First-principles data

At the PBEsol level, PbLiNa$_2$ (F-43m) shows a lowest optical phonon at the zone centre (negative if imaginary) of 104.2 cm⁻¹, a mean linear thermal expansion coefficient at 300 K of 40.46 10⁻⁶/K, a mean Grüneisen parameter at 300 K of 1.477, a heat capacity at constant pressure at 300 K of 102.28 J/(mol K) and an entropy at 298.15 K of 168.84 J/(mol K). According to PET-OMAD-S (machine-learned potential), PbCdP$_2$ (I-42d) has a lowest optical phonon at the zone centre (negative if imaginary) of 49.15 cm⁻¹, a mean linear thermal expansion coefficient at 300 K of 2.866 10⁻⁶/K, a mean Grüneisen parameter at 300 K of 0.326, a heat capacity at constant pressure at 300 K of 92.52 J/(mol K) and an entropy at 298.15 K of 146.84 J/(mol K). At the PBEsol level, ordered SrSe$_{0.5}$Te$_{0.5}$ (R-3m) shows a lowest optical phonon at the zone centre (negative if imaginary) of 97.49 cm⁻¹, a mean linear thermal expansion coefficient at 300 K of 14.83 10⁻⁶/K, a thermal expansion coefficient across the c axis at 300 K of 15.41 10⁻⁶/K, a thermal expansion coefficient along the c axis at 300 K of 13.67 10⁻⁶/K, a mean Grüneisen parameter at 300 K of 1.446 and a heat capacity at constant pressure at 300 K of 49.68 J/(mol K). At the PBEsol level, AsNO (I212121) shows a lowest optical phonon at the zone centre (negative if imaginary) of 175.6 cm⁻¹, a mean linear thermal expansion coefficient at 300 K of 6.016 10⁻⁶/K, a mean Grüneisen parameter at 300 K of 0.361, a heat capacity at constant pressure at 300 K of 52.38 J/(mol K) and an entropy at 298.15 K of 54.66 J/(mol K). According to PET-OMAD-S (machine-learned potential), B$_3$As$_2$Sb (P3m1) has a lowest optical phonon at the zone centre (negative if imaginary) of 87.25 cm⁻¹, a mean linear thermal expansion coefficient at 300 K of 4.082 10⁻⁶/K, a thermal expansion coefficient across the c axis at 300 K of 3.789 10⁻⁶/K, a thermal expansion coefficient along the c axis at 300 K of 4.668 10⁻⁶/K, a mean Grüneisen parameter at 300 K of 0.737 and a heat capacity at constant pressure at 300 K of 108.18 J/(mol K). At the PBEsol level, AgCuAl₂Te₄ (silver copper aluminum telluride) (I-42m) shows a lowest optical phonon at the zone centre (negative if imaginary) of 45.58 cm⁻¹, a mean linear thermal expansion coefficient at 300 K of 5.767 10⁻⁶/K, a mean Grüneisen parameter at 300 K of 0.678, a heat capacity at constant pressure at 300 K of 189.12 J/(mol K) and an entropy at 298.15 K of 316.24 J/(mol K). At the PBEsol level, TiNiSi (F-43m) shows a lowest optical phonon at the zone centre (negative if imaginary) of 304.1 cm⁻¹, a mean linear thermal expansion coefficient at 300 K of 7.128 10⁻⁶/K, a mean Grüneisen parameter at 300 K of 1.429, a heat capacity at constant pressure at 300 K of 65.16 J/(mol K), an entropy at 298.15 K of 63.96 J/(mol K) and a birefringence (extraordinary less ordinary index) of 0.000. According to r2SCAN, GeSi4C5 (I-4m2) has a lowest optical phonon at the zone centre (negative if imaginary) of 186.1 cm⁻¹, a mean linear thermal expansion coefficient at 300 K of 2.434 10⁻⁶/K, a mean Grüneisen parameter at 300 K of 0.734, a heat capacity at constant pressure at 300 K of 140.0 J/(mol K) and an entropy at 298.15 K of 98.16 J/(mol K). According to r2SCAN, TaRhSn (F-43m) has a lowest optical phonon at the zone centre (negative if imaginary) of 161.3 cm⁻¹, a mean linear thermal expansion coefficient at 300 K of 6.087 10⁻⁶/K, a mean Grüneisen parameter at 300 K of 1.643, a heat capacity at constant pressure at 300 K of 71.46 J/(mol K) and an entropy at 298.15 K of 100.05 J/(mol K). According to PBEsol, ordered Hf$_{0.75}$Zr$_{0.25}$C (Pmmm) has a lowest optical phonon at the zone centre (negative if imaginary) of 134.0 cm⁻¹, a mean linear thermal expansion coefficient at 300 K of 5.300 10⁻⁶/K, a mean Grüneisen parameter at 300 K of 1.573, a heat capacity at constant pressure at 300 K of 37.90 J/(mol K) and an entropy at 298.15 K of 37.54 J/(mol K). According to PET-OMAD-S (machine-learned potential), InRhTiMg (F-43m) has a lowest optical phonon at the zone centre (negative if imaginary) of 149.9 cm⁻¹, a mean linear thermal expansion coefficient at 300 K of 13.03 10⁻⁶/K, a mean Grüneisen parameter at 300 K of 2.098, a heat capacity at constant pressure at 300 K of 94.68 J/(mol K) and an entropy at 298.15 K of 129.28 J/(mol K). According to r2SCAN, GaAlAsSb (Pmm2) has a lowest optical phonon at the zone centre (negative if imaginary) of 73.28 cm⁻¹, a mean linear thermal expansion coefficient at 300 K of 5.596 10⁻⁶/K, a mean Grüneisen parameter at 300 K of 0.717, a heat capacity at constant pressure at 300 K of 92.16 J/(mol K) and an entropy at 298.15 K of 129.76 J/(mol K).